DFT results

Task: estimate the r²SCAN+rVV10 result for Rb2Mg3GeP4 in C222.
Answer: unit cell volume 503.4 Å³ and number of atoms in the cell 20

Q: What does rev-vdW-DF2 give for Sn2S3 in P-3m1?
A: The unit cell volume (Z = 1) is 117.2 Å³.

Q: What does r²SCAN give for Ca2Co3Zn in R-3m?
A: The unit cell volume (hexagonal axes, Z = 3) is 298.4 Å³.

Task: estimate the PBEsol result for MgZnO2 in P-4m2.
Answer: unit cell volume 47.39 Å³ and number of atoms in the cell 4

Task: estimate the MACE-MPA-0 (machine-learned potential) result for Ag3Sn in Pm-3m.
Answer: unit cell volume (4 atoms) 78.34 Å³

Task: estimate the HSE06 result for CoSbS in Pca21.
Answer: unit cell volume 197.3 Å³, number of formula units Z 4 and volume per atom 16.45 Å³

Q: What does PET-MAD-S 1.6 (machine-learned potential) give for Y2Cl3Br3 in Pm?
A: The unit cell volume is 231.0 Å³ and the number of formula units Z is 1.

Q: What does MACE-MPA-0 (machine-learned potential) give for Ti2As2O in Cmcm?
A: The unit cell volume is 480.0 Å³, the number of atoms in the cell is 20 and the volume per atom is 24.00 Å³.

Q: What does PBEsol give for MgCu3B in Pm-3m?
A: The unit cell volume is 61.71 Å³, the number of formula units Z is 1 and the volume per atom is 12.34 Å³.

Q: What does GFN1-xTB (tight binding) give for Co3NiSi8 in Cmmm?
A: The unit cell volume is 333.4 Å³ and the number of formula units Z is 2.

Q: What does r²SCAN+U+rVV10 give for Rb2CaMnCl6 in Fm-3m?
A: The unit cell volume (Z = 4) is 1109 Å³ and the volume per atom is 27.72 Å³.

Task: estimate the r²SCAN result for HfTiCu in I4mm.
Answer: unit cell volume 101.1 Å³ and number of atoms in the cell 6